## CdScNaCl₆ (space group #143)
LDA results
unit cell volume: 177.9 Å³
number of formula units Z: 1
volume per atom: 19.77 Å³

## A15 SnTa₃
HSE06 results
unit cell volume (8 atoms): 148.4 Å³

## YSH (space group #194)
vdW-DF-cx results
unit cell volume: 88.62 Å³
number of atoms in the cell: 6

## NbLiO₃ (space group #160)
r2SCAN results
unit cell volume (hexagonal axes): 186.3 Å³
number of formula units Z: 3